First-principles data

When LaGaSe<sub>3</sub> (#74) is calculated with PET-OMAD-S (machine-learned potential), the volume of the conventional unit cell (Z = 4) is 496.5 Å³. When Tl<sub>2</sub>PuTe<sub>3</sub> (#12) is calculated with r2SCAN+rVV10, the volume of the conventional unit cell is 843.6 Å³ and the number of atoms in the cell is 24. We ran DFT-r2SCAN on ReMo<sub>3</sub>O<sub>12</sub> (#229) and found that its volume of the conventional unit cell is 434.0 Å³ and its number of atoms in the cell is 32. When ordered PbSe<sub>0.75</sub>S<sub>0.25</sub> (#221) is calculated with DFT-PBE, the volume of the conventional unit cell (8 atoms) is 234.2 Å³. We ran rev-vdW-DF2 on S (C2/c) and found that its volume of the conventional unit cell (8 atoms) is 193.0 Å³. When Ni8O7 (P-3m1) is calculated with DFT-r2SCAN, the volume of the conventional unit cell (15 atoms) is 139.0 Å³. We ran DFT-r2SCAN on CaLaPdZn<sub>2</sub> (#44) and found that its volume of the conventional unit cell is 224.6 Å³, its number of formula units Z is 2 and its volume per atom is 22.46 Å³. When ordered Ga<sub>0.8</sub>Al<sub>0.2</sub>P<sub>0.8</sub>Sb<sub>0.2</sub> (#44) is calculated with DFT-PBEsol, the volume of the conventional unit cell is 433.1 Å³ and the number of atoms in the cell is 20. We ran DFT-PBEsol on Re<sub>3</sub>N (#187) and found that its volume of the conventional unit cell (4 atoms) is 48.36 Å³ and its volume per atom is 12.09 Å³. We ran r2SCAN+rVV10 on La<sub>2</sub>NBr<sub>3</sub> (#72) and found that its volume of the conventional unit cell (24 atoms) is 651.8 Å³. When InAlPBi (#25) is calculated with PET-OMat-S (machine-learned potential), the volume of the conventional unit cell (Z = 1) is 117.8 Å³. When ordered K0.5Li1.5USe3 (C2/m, monoclinic) is calculated with r2SCAN+rVV10, the volume of the conventional unit cell is 611.0 Å³ and the number of atoms in the cell is 24.